Calculated properties

Within r²SCAN+rVV10, SrHfS3 in R-3 is found to have an ab-plane hole mass of 1.5 m_0 and a hole effective mass along c of 0.53 m_0.
Within r²SCAN+rVV10, PbF4 in I4/mmm is found to have an ab-plane hole mass of 6.4 m_0 and a hole effective mass along c of 7.3 m_0.
ZnScAlO4 in Imma was studied in r2SCAN meta-GGA, where its m_h* along a equals 1.3 m_0, its hole effective mass along c equals 2.0 m_0 and its b-axis hole mass m_h,b equals 4.5 m_0.
Cu2ZnGeTeS3 in Cm was studied in r2SCAN meta-GGA, where its b-axis hole mass m_h,b equals 0.24 m_0, its m* of holes at 9° from the normal to (001) equals 1.1 m_0 and its hole effective mass at 9° from the a axis equals 12 m_0.
BaGa2Se2S2 in Cccm was studied in r²SCAN+rVV10, where its b-axis hole mass m_h,b equals 0.38 m_0, its m_h* along a equals 1.1 m_0 and its hole effective mass along c equals 10 m_0.
InVF3 in C2/m was studied in r²SCAN+U+rVV10, where its b-axis hole mass m_h,b equals 2.0 m_0 and its hole effective mass along c equals 10 m_0.
Within r²SCAN+U, KNi3(PO4)(P2O7) in P21/c is found to have a b-axis hole mass m_h,b of 9.6 m_0 and a m_h* (⊥ bc plane) of 28 m_0.
Within r²SCAN+rVV10, PtO2N2 in R-3m is found to have an ab-plane hole mass of 2.8 m_0.
Within r2SCAN meta-GGA, TaSeO5 in P1 is found to have a hole effective mass at 12° from the a axis of 4.4 m_0, a hole effective mass at 17° from the normal to the ac plane of 8.9 m_0 and a hole effective mass at 20° from the c axis of 16 m_0.
Nb9VO25 in I-4 was studied in r2SCAN meta-GGA, where its ab-plane hole mass equals 7.4 m_0 and its hole effective mass along c equals 3.0 m_0.
Within r²SCAN+U+rVV10, TlMgVCl6 in C2/c is found to have a b-axis hole mass m_h,b of 3.9 m_0, a m_h* at 12° from [10−1] of 4.2 m_0 and a m_h* at 29° from [101] of 11 m_0.
Within r²SCAN+U+rVV10, Cu2MnBr8 in P-1 is found to have a m_h* at 9° from [1−11] of 1.1 m_0, a m_h* at 19° from [011] of 10 m_0 and a m_h* at 18° from [11−1] of 15 m_0.